Formula & Symmetry & System & Theory & Remark & Result \\
\hline
film of rutile IrO$_2$(110) on rock-salt MgO(100) & - & - & r2SCAN+rVV10 & - & shortest interfacial contact distance 2.04 Å; interface dipole Δ 1.92 eV \\
YCuOSe & P4/nmm & - & DFT-r2SCAN & - & rms deviation of yttrium atoms from their equilibrium positions along one axis at 0 K 3.7 pm; rms deviation of yttrium atoms from their equilibrium positions along one axis at 300 K 7.6 pm \\
RbTl2VSe4 & I-42m & - & r2SCAN+rVV10 & - & main component V$_{zz}$ of the EFG tensor at V 2.62 ×10²¹ V/m²; quadrupole asymmetry parameter for vanadium 0.00; magnitude of C$_Q$(V) 3.29 MHz; highest pure quadrupole resonance frequency of vanadium 0.705 MHz; main component V$_{zz}$ of the EFG tensor at Se -5.95 ×10²¹ V/m²; quadrupole asymmetry parameter for selenium 0.99 \\
(1 0 0) Zr$_4$CoNi surface & I422 & 12.7 Å film & DFT-r2SCAN & - & WF 2.86 eV \\
MnSb$_2$F$_8$ & C2/m & - & r2SCAN+U+rVV10 shifted to the HSE06 gap & - & RI at 589 nm (6° from the c axis) 1.65; index of refraction at 589 nm along a principal axis tilted 3° from b 1.73; refractive index at 589 nm nearly normal to the bc plane 1.73 \\
SrB$_2$S$_4$ & P2$_1$/c & native sulfur interstitial & DFT-HSE06 & - & (2+/0) charge transition level above the VBM 0.01 eV; (2+/0) charge transition level below the CBM 3.82 eV; (0/2−) charge transition level above the VBM 3.03 eV; (0/2−) charge transition level below the CBM 0.80 eV \\
RbGa$_5$SnP$_6$ & P3m1 & - & DFT-HSE06 & - & magnetic moment per atom 0.00 μ_B/atom \\
Ag$_2$BeSnS$_4$ & I$\bar{4}$ & - & r2SCAN + spin-orbit coupling & - & S (undoped, τ ∝ 1/DOS, 900 K) -735 μV/K \\
Mg$_4$PtAg$_2$ & R$\bar{3}$m & - & DFT-r2SCAN & - & ε′(633 nm) -16; ε″(633 nm) 17 \\
NaY$_3$SiS$_7$ & P6$_3$ & - & DFT-r2SCAN & signs depend on the cell's orientation & Pockels tensor component r$_{13}$ (electronic part) 0.05 pm/V; Pockels tensor component r$_{33}$ (electronic part) -0.54 pm/V; Pockels tensor component r$_{51}$ (electronic part) 0.05 pm/V; Pockels tensor component r$_{41}$ (electronic part) 0.00 pm/V \\
Fr$_4$TlCl$_5$ & I4 & - & r2SCAN+rVV10 & - & energy above hull (E$_{hull}$) 53 meV/atom; crystal density 5.10 g/cm3; formation energy E$_f$ calculated with spin–orbit coupling (SOC) -1.987 eV atom⁻¹ \\
CsK$_2$TaSe$_4$ & Ama2 & - & DFT-HSE06 & - & calculated energy band gap 3.04 eV \\
Li$_2$NbF$_6$ & P$\bar{3}$1m & - & DFT-HSE06 & - & calculated lowest direct bandgap 2.28 eV \\
Sr$_2$MnTiO$_6$ & P4/mmm & - & r2SCAN+U & - & effective mass of holes in the a–b plane 1.9 m₀; hole effective mass along the c axis 1.8 m₀ \\
La$_2$Rh & Fm$\bar{3}$m & - & DFT-PBEsol & without LO-TO splitting & highest-frequency Γ mode without LO–TO splitting 105 cm⁻¹ \\
NbAgAu3 & Cm & - & DFT-r2SCAN & - & atomic volume 17.4 Å^3/atom \\
amorphous Hf52Al31Si17 oxide & - & - & r2SCAN+rVV10 & a learned potential made the glass; this method failed its lab check; its conductivities tend to be low & Allen–Feldman thermal conductivity κ$_{AF}$ at T = 600 K 0.960 W m-1 K-1 \\
CaLa2N2 & Immm & - & DFT-r2SCAN & - & interband contribution to ε$_2$ at 3 eV 5.4; interband contribution to ε$_2$ at 5 eV 7.2 \\
Fd-3m TiW(110) [bcc (110)] on Pm-3m KMgH3(110) & - & - & r2SCAN+rVV10 with HSE06 band edges & this method failed a lab check: a barrier's change between two metals on one substrate & barrier height Φ$_{Bn}$ 0.46 eV; barrier height Φ$_{Bp}$ 3.16 eV \\
CaAg$_2$Al & R$\bar{3}$m & - & DFT-r2SCAN & - & atomic volume 22.1 Å^3/atom \\
BaSr$_2$Hf$_2$O$_7$ & I4/mmm & holes & r2SCAN + spin-orbit coupling & - & Seebeck coefficient S at T = 900 K and doping concentration 1e+18 cm⁻³ 829 μV/K; Seebeck coefficient S at T = 900 K and doping concentration 1e+19 cm⁻³ 631 μV/K; Seebeck coefficient S at T = 900 K and doping concentration 1e+20 cm⁻³ 434 μV/K; Seebeck coefficient S at T = 900 K and doping concentration 1e+21 cm⁻³ 244 μV/K \\
Co$_2$In$_9$ & P2$_1$/c & - & DFT-r2SCAN & - & main component V$_{zz}$ of the EFG tensor at Co -1.19 ×10²¹ V/m²; quadrupole asymmetry parameter for cobalt 0.75; magnitude of C$_Q$(Co) 12.1 MHz; highest pure quadrupole resonance frequency of cobalt 2.43 MHz \\
Ba2Mn0.5Zn0.5ReO6 & Fm-3m & random alloy & r2SCAN+U & - & mixing energy per atom (ΔE$_{mix}$) -0.6 meV/atom; regular-solution interaction parameter -0.026 eV per shared site; net spin magnetization 0.15 μ_B/atom; crystal density 7.57 g/cm3; departure of the cell volume from Vegard's law (positive if larger) 0.2 % \\
YAlGeO$_5$ & Pbam & - & DFT-r2SCAN & - & ΔE$_f$ -3.02 eV atom⁻¹ \\
Li$_2$CeCuCl$_8$ & P$\bar{1}$ & - & r2SCAN+rVV10 & - & m$_h$ at 2° to [001] 8.2 m₀; effective mass of holes at an angle of 15° to [1$\bar{1}$0] 27 m₀ \\
In$_3$NPAs & Imm2 & - & DFT-PBEsol & - & K$_0$ 77 GPa \\
Ir$_4$SbAs$_3$Te$_4$ & P1 & - & DFT-PBEsol & - & alloy formation enthalpy from the Pca21 parent compounds IrAsTe and IrSbTe 18.28 meV/atom \\
Ra$_2$Si & Pnma & - & DFT-HSE06 & - & magnetic moment per atom 0.00 μ_B/atom \\
Mn2Ni3Ir3 & Pmmm & - & DFT-r2SCAN & - & bare plasma frequency ω$_{pl}$ 4.30 eV; r.m.s. Fermi speed 3.20 ×10⁵ m/s; product of resistivity and mean free path 9.74 ×10⁻¹⁶ Ω m²; ω$_p$,min 3.00 eV; maximum Drude plasma frequency 4.91 eV; best-axis ρλ 7.71 ×10⁻¹⁶ Ω m² \\
monoclinic Na$_2$Co$_2$TeO$_6$ & - & - & r2SCAN+U shifted to the HSE06 gap & - & direct optical absorption onset E$_{onset}$ at 1 μm⁻¹ 4.04 eV; calculated energy difference ΔE (absorption onset minus band gap) 1.05 eV; direct optical absorption onset E$_{onset}$ at 10 μm⁻¹ 5.15 eV; linear absorption coefficient (direct transitions, 589 nm) 0.00 per μm; theoretical maximum power conversion efficiency of a 0.5 μm thick solar cell from direct absorption 0.3 % \\
MgZn2-type ZrOs$_2$ & - & - & DFT-r2SCAN & - & interband contribution to ε$_2$ at 3 eV 20; interband contribution to ε$_2$ at 5 eV 12 \\
Ni$_8$Rh$_6$Zn & P$\bar{1}$ & - & DFT-r2SCAN & - & atomic volume 12.2 Å^3/atom \\